r2SCAN run on kotulskite (PdTe) (space group P63/mmc), dilute In solute (remark: it replaces Te; with a chemical potential of -0.25 eV for the replaced atom) finished: solution enthalpy referenced to the pure solute element = -0.82 eV
r2SCAN run on AlB2-type hafnium diboride (space group P6/mmm, #191), dilute solid solution of copper (remark: it replaces B; with a chemical potential of -1.6 eV for the replaced atom) finished: solution enthalpy referenced to the pure solute element = 0.87 eV